Computed values

r²SCAN gives Hf2InC MAX phase a unscreened plasma energy of free electrons of 4.20 eV, a least unscreened plasma energy over polarisations of 2.05 eV, a lowest plasmon of 15.52 eV, a sunlight absorbed by an opaque piece of 48 %, a daylight through a 10 nm film of 27 % and a width of hyperbolic range of 0.00 eV.
r2SCAN+rVV10 gives Y3GeTe2 (space group Immm) a unscreened plasma energy of free electrons of 3.74 eV, a least unscreened plasma energy over polarisations of 3.48 eV, a lowest plasmon of 1.09 eV, a width of clear window above plasmon of 0.06 eV, a sunlight absorbed by an opaque piece of 62 % and a daylight through a 10 nm film of 41 %.
r²SCAN gives MgInGa4 (space group Immm) a unscreened plasma energy of free electrons of 7.29 eV, a least unscreened plasma energy over polarisations of 5.80 eV, a lowest plasmon of 12.88 eV, a plasmonic quality −ε1/ε2 at 633 nm of 0.50, a sunlight absorbed by an opaque piece of 24 % and a daylight through a 10 nm film of 10 %.
r²SCAN predicts that MoAl3 (space group Immm) has a unscreened plasma energy of free electrons of 3.07 eV, a lowest plasmon of 18.50 eV, a sunlight absorbed by an opaque piece of 53 %, a daylight through a 10 nm film of 18 % and a mean interband ε2 from 800 to 2500 nm of 12.
r²SCAN predicts that Ca5Pd3 (space group I4/mcm) has a unscreened plasma energy of free electrons of 2.47 eV, a least unscreened plasma energy over polarisations of 2.27 eV, a lowest plasmon of 9.48 eV, a plasmonic quality −ε1/ε2 at 633 nm of 0.75, a sunlight absorbed by an opaque piece of 40 % and a daylight through a 10 nm film of 45 %.
r²SCAN gives LaCu2InSi (space group P4/nmm) a unscreened plasma energy of free electrons of 5.05 eV, a least unscreened plasma energy over polarisations of 4.58 eV, a lowest plasmon of 13.61 eV, a sunlight absorbed by an opaque piece of 44 %, a daylight through a 10 nm film of 28 % and a width of hyperbolic range of 0.00 eV.
r²SCAN gives La3Pd3Ga8 (space group Immm) a unscreened plasma energy of free electrons of 2.76 eV, a least unscreened plasma energy over polarisations of 2.52 eV, a lowest plasmon of 13.41 eV, a sunlight absorbed by an opaque piece of 41 %, a daylight through a 10 nm film of 16 % and a width of hyperbolic range of 0.00 eV.
r²SCAN gives TaNi7P2 (space group I4/mmm) a unscreened plasma energy of free electrons of 3.41 eV, a least unscreened plasma energy over polarisations of 2.31 eV, a lowest plasmon of 20.03 eV, a plasmonic quality −ε1/ε2 at 633 nm of 0.19, a sunlight absorbed by an opaque piece of 41 % and a daylight through a 10 nm film of 22 %.
r²SCAN gives Ba2InIrO6 (space group Fm-3m) a unscreened plasma energy of free electrons of 1.05 eV, a lowest plasmon of 0.81 eV, a width of clear window above plasmon of 1.10 eV, a sunlight absorbed by an opaque piece of 78 %, a daylight through a 10 nm film of 71 % and a mean interband ε2 from 800 to 2500 nm of 0.17.
r²SCAN predicts that CaY2Ni4Al2 (space group C2/m) has a unscreened plasma energy of free electrons of 3.50 eV, a least unscreened plasma energy over polarisations of 2.41 eV, a lowest plasmon of 13.33 eV, a plasmonic quality −ε1/ε2 at 633 nm of 0.23, a sunlight absorbed by an opaque piece of 39 % and a daylight through a 10 nm film of 31 %.
r²SCAN predicts that Sc2PdAu (space group Fm-3m) has a unscreened plasma energy of free electrons of 6.21 eV, a lowest plasmon of 11.72 eV, a plasmonic quality −ε1/ε2 at 633 nm of 0.87, a sunlight absorbed by an opaque piece of 38 %, a daylight through a 10 nm film of 65 % and a mean interband ε2 from 800 to 2500 nm of 7.6.
r²SCAN gives Ni2B (space group C2/m) a unscreened plasma energy of free electrons of 4.69 eV, a least unscreened plasma energy over polarisations of 3.37 eV, a lowest plasmon of 23.24 eV, a plasmonic quality −ε1/ε2 at 633 nm of 0.26, a sunlight absorbed by an opaque piece of 40 % and a daylight through a 10 nm film of 25 %.
r²SCAN predicts that MoZn5Al8 (space group I-4m2) has a unscreened plasma energy of free electrons of 3.94 eV, a least unscreened plasma energy over polarisations of 3.44 eV, a lowest plasmon of 15.68 eV, a sunlight absorbed by an opaque piece of 35 %, a daylight through a 10 nm film of 9 % and a width of hyperbolic range of 0.00 eV.
r²SCAN gives CsMg4Pb2 (space group R-3m) a unscreened plasma energy of free electrons of 2.70 eV, a least unscreened plasma energy over polarisations of 0.70 eV, a lowest plasmon of 8.87 eV, a sunlight absorbed by an opaque piece of 45 %, a daylight through a 10 nm film of 22 % and a width of hyperbolic range of 0.08 eV.
r²SCAN gives NbFe9Al2 (space group P4/mmm) a unscreened plasma energy of free electrons of 2.99 eV, a least unscreened plasma energy over polarisations of 2.40 eV, a lowest plasmon of 19.37 eV, a plasmonic quality −ε1/ε2 at 633 nm of 0.13, a sunlight absorbed by an opaque piece of 38 % and a daylight through a 10 nm film of 17 %.
r²SCAN gives Ta2NbBe9 (space group R-3m) a unscreened plasma energy of free electrons of 3.47 eV, a least unscreened plasma energy over polarisations of 3.04 eV, a lowest plasmon of 20.38 eV, a plasmonic quality −ε1/ε2 at 633 nm of 0.01, a sunlight absorbed by an opaque piece of 44 % and a daylight through a 10 nm film of 25 %.
r²SCAN predicts that Zr6Zn5Sn (space group Immm) has a unscreened plasma energy of free electrons of 3.18 eV, a least unscreened plasma energy over polarisations of 2.85 eV, a lowest plasmon of 15.31 eV, a sunlight absorbed by an opaque piece of 44 %, a daylight through a 10 nm film of 28 % and a width of hyperbolic range of 0.00 eV.
r²SCAN gives Zr3Zn4Ga2 (space group C2/m) a unscreened plasma energy of free electrons of 3.72 eV, a least unscreened plasma energy over polarisations of 3.08 eV, a lowest plasmon of 15.62 eV, a sunlight absorbed by an opaque piece of 50 %, a daylight through a 10 nm film of 27 % and a width of hyperbolic range of 0.00 eV.
r²SCAN gives La2CoAu (space group R-3m) a unscreened plasma energy of free electrons of 3.33 eV, a least unscreened plasma energy over polarisations of 3.17 eV, a lowest plasmon of 11.42 eV, a plasmonic quality −ε1/ε2 at 633 nm of 0.29, a sunlight absorbed by an opaque piece of 38 % and a daylight through a 10 nm film of 20 %.
r²SCAN gives Sr4Pt2Ga3 (space group C2/m) a unscreened plasma energy of free electrons of 2.95 eV, a least unscreened plasma energy over polarisations of 2.27 eV, a lowest plasmon of 11.13 eV, a plasmonic quality −ε1/ε2 at 633 nm of 0.63, a sunlight absorbed by an opaque piece of 41 % and a daylight through a 10 nm film of 40 %.
r²SCAN gives Nb3B2 (space group P4/mbm) a unscreened plasma energy of free electrons of 4.69 eV, a least unscreened plasma energy over polarisations of 4.25 eV, a lowest plasmon of 22.63 eV, a sunlight absorbed by an opaque piece of 42 %, a daylight through a 10 nm film of 19 % and a width of hyperbolic range of 0.00 eV.
r²SCAN gives MgCuSn (space group P63mc) a unscreened plasma energy of free electrons of 6.62 eV, a least unscreened plasma energy over polarisations of 6.52 eV, a lowest plasmon of 13.66 eV, a sunlight absorbed by an opaque piece of 36 %, a daylight through a 10 nm film of 25 % and a width of hyperbolic range of 0.00 eV.
r²SCAN predicts that SrSn3 (space group R-3m) has a unscreened plasma energy of free electrons of 3.37 eV, a least unscreened plasma energy over polarisations of 3.24 eV, a lowest plasmon of 12.55 eV, a plasmonic quality −ε1/ε2 at 633 nm of 0.55, a sunlight absorbed by an opaque piece of 30 % and a daylight through a 10 nm film of 18 %.
r²SCAN predicts that Ti3NbN4 (space group Pm-3m) has a unscreened plasma energy of free electrons of 8.37 eV, a lowest plasmon of 3.03 eV, a width of clear window above plasmon of 0.00 eV, a plasmonic quality −ε1/ε2 at 633 nm of 4.9, a sunlight absorbed by an opaque piece of 18 % and a daylight through a 10 nm film of 61 %.